Simulation summary

Li2HfN2 (P-3m1, #164); r2SCAN meta-GGA; shear modulus G 129 GPa; Young's modulus E 299 GPa
Hf2ZrNbN4 (P2/m, #10); r2SCAN meta-GGA; shear modulus G 162 GPa; Young's modulus E 407 GPa; Poisson's ratio (μ) 0.26; D_calc 10.8 g cm⁻³; K 278 GPa; universal elastic anisotropy index 0.62
MnTeO4 (I41md); r²SCAN+U; shear modulus G 64 GPa; Young's modulus E 170 GPa
C15 SrRh2; r2SCAN meta-GGA; shear modulus G 42 GPa; Young's modulus E 112 GPa
Ir3AuZn4 (I4/mmm, #139); r2SCAN meta-GGA; shear modulus G 71.2 GPa; Young's modulus E 192 GPa; Poisson's ratio (μ) 0.34; D_calc 15.4 g cm⁻³; K 206 GPa; universal elastic anisotropy index 1.6
Ba2IrPdN (P4/mmm); r²SCAN+rVV10; shear modulus G 32.6 GPa; Young's modulus E 85.1 GPa; Poisson's ratio (μ) 0.31; D_calc 8.00 g cm⁻³; K 65.2 GPa; universal elastic anisotropy index 4.5
Sr3InAs3 (Cmce, #64); r2SCAN meta-GGA; shear modulus G 19 GPa; Young's modulus E 50 GPa
Sc2WCoOs4B2 (P4/mbm, #127); GGA-PBEsol; shear modulus G 146 GPa; Young's modulus E 374 GPa
Sc3ON2 (Immm, #71); r2SCAN meta-GGA; shear modulus G 157 GPa; Young's modulus E 376 GPa; Poisson's ratio (μ) 0.20; D_calc 4.42 g cm⁻³; K 206 GPa; universal elastic anisotropy index 0.00
BaBPO5 (P3121); r2SCAN meta-GGA; shear modulus G 46.7 GPa; Young's modulus E 119 GPa; Poisson's ratio (μ) 0.28; D_calc 4.18 g cm⁻³; K 87.9 GPa; universal elastic anisotropy index 0.64
Ca2Mg3Zn3Ge3 (P-62m, #189); r2SCAN meta-GGA; shear modulus G 42.4 GPa; Young's modulus E 102 GPa; Poisson's ratio (μ) 0.21; D_calc 4.18 g cm⁻³; K 58.0 GPa; universal elastic anisotropy index 0.16
TiTa3 (Fm-3m, #225); r2SCAN meta-GGA; shear modulus G 44 GPa; Young's modulus E 122 GPa
MnV3O8 (Cm, #8); r²SCAN+U; shear modulus G 61.2 GPa; Young's modulus E 161 GPa; Poisson's ratio (μ) 0.32; D_calc 4.03 g cm⁻³; K 143 GPa; universal elastic anisotropy index 0.55
SrAlSi (P-6m2); r2SCAN meta-GGA; shear modulus G 42.6 GPa; Young's modulus E 102 GPa; Poisson's ratio (μ) 0.20; D_calc 3.17 g cm⁻³; K 52.6 GPa; universal elastic anisotropy index 0.31
Fe8Co3Ga (P4/mmm); r2SCAN meta-GGA; shear modulus G 95 GPa; Young's modulus E 244 GPa
Sr2SiTe2Se2 (P21/m); r²SCAN+rVV10; shear modulus G 18.3 GPa; Young's modulus E 46.6 GPa; Poisson's ratio (μ) 0.27; D_calc 4.84 g cm⁻³; K 34.1 GPa; universal elastic anisotropy index 0.77